DFT results

Q: What does PBEsol give for In7Sb2 in No. 162?
A: The conventional cell volume is 234.1 Å³ and the number of atoms in the cell is 9.

Task: estimate the r2SCAN+rVV10 result for NaPd2Se3 in No. 164.
Answer: conventional cell volume (12 atoms) 264.2 Å³ and volume per atom 22.02 Å³

Task: estimate the r2SCAN+rVV10 result for GeSi2Sn in No. 122.
Answer: conventional cell volume 382.2 Å³ and number of formula units Z 4

Task: estimate the HISS result for YZr2N3 in P-3m1.
Answer: conventional cell volume 75.22 Å³ and number of atoms in the cell 6